Computed values

## TiPtCu2 [P21/m]
PET-OMat-S (machine-learned potential) results
cell volume V: 110.9 Å³
number of atoms in the cell: 8

## NiBa2Sb2 [Ibam, orthorhombic]
r2SCAN+rVV10 results
conventional cell volume (20 atoms): 670.4 Å³

## Sn2Ni4Li3 [P-3m1, trigonal]
r²SCAN results
cell volume (9 atoms): 119.0 Å³

## GaInP2 [P3m1, trigonal]
vdW-DF2 results
unit cell volume: 101.7 Å³
number of formula units Z: 1
volume per atom: 25.43 Å³

## C15H13Cl3LuN3O [P-1]
r2SCAN+rVV10 results
cell volume: 789.1 Å³
number of atoms in the cell: 72
volume per atom: 10.96 Å³

## KPS3 [Immm]
vdW-DF3-opt1 results
unit cell volume (20 atoms): 487.4 Å³
volume per atom: 24.37 Å³

## WV2Ge6 [C222, orthorhombic]
GGA-PBE results
unit cell volume (18 atoms): 270.9 Å³

## NbSrNO2 [P4/mmm, tetragonal]
GGA-PBEsol results
unit cell volume (5 atoms): 65.29 Å³

## chalcopyrite silver thioaluminate
GGA-PBEsol results
unit-cell volume: 331.8 Å³
number of atoms in the cell: 16

## Ba2Ca2AsBiS [I4mm, tetragonal]
r²SCAN results
unit cell volume (14 atoms): 482.4 Å³
volume per atom: 34.46 Å³

## In5P2As2Sb [C2]
GAM results
unit cell volume: 606.1 Å³
number of atoms in the cell: 20
volume per atom: 30.31 Å³

## MgLi2H4 [Fd-3m, cubic]
HSE results
unit cell volume: 528.1 Å³
number of formula units Z: 8
volume per atom: 9.430 Å³